Calculated properties

formula	space group	theory	remark	result
copper nickel gallium oxide (CuNiGaO$_{4}$)	Imma	r²SCAN	the magnetic order is undecided	largest site-resolved magnetic moment 1.54 Bohr magnetons; volume magnetization μ$_{0M}$ 0.00 T; Fermi-level spin polarization magnitude 0.0 %; energy gain of the FM state over the most stable alternative spin configuration -1 meV per magnetic atom
strontium palladium titanium oxide (Sr$_{2}$PdTiO$_{6}$)	P6$_{3}$/mmc	r²SCAN	-	ρ 5.72 g/cm³; formation energy with respect to competing phases 4 meV atom⁻¹; energy of cohesion 5.48 eV/atom